DFT results

compound  symmetry  method  remark  magnetic moment [μB per formula unit]
Ba3OsO7  P4/mbm  r2SCAN meta-GGA  -  0.00
KNp2Te6  Immm  HISS  another spin order may be lower  6.00